Q: What does r²SCAN give for Sr2FeB2O6 (space group P21/c) (remark: another spin order may be lower)?
A: The magnetic moment is 4.00 μB per formula unit.

Task: estimate the N12 result for Ru4Co2PdNi (space group Amm2) (remark: another spin order may be lower).
Answer: magnetic moment 3.25 μB per formula unit

Q: What does r²SCAN give for triclinic OsPaBa2O8 (space group P-1)?
A: The magnetic moment is 0.00 μB per formula unit.

Q: What does PBE give for orthorhombic BeB2 (space group Cmcm)?
A: The magnetic moment is 0.00 μB per formula unit.

Q: What does r²SCAN give for orthorhombic Ni2CoTi (space group Amm2)?
A: The magnetic moment is 0.90 μB per formula unit.

Q: What does PBE+U give for millerite (NiS) (space group R3m)?
A: The magnetic moment is 0.5 μB per formula unit.

Q: What does r²SCAN give for rhombohedral Ba2NF (space group R-3m)?
A: The magnetic moment is 0.00 μB per formula unit.

Q: What does r2SCAN+U give for NH4CuCl3 (space group P-4m2)?
A: The magnetic moment is 0.00 μB per formula unit.